compound, space group, theory, volume [Å³ per atom]
TiPdCuIn, F-43m, MS-PBEl, 15.7